Computed values

Pt2Ti2GeSi (P-4m2) / DFT-r2SCAN / cell volume: 103.1 Å³ / number of formula units Z: 1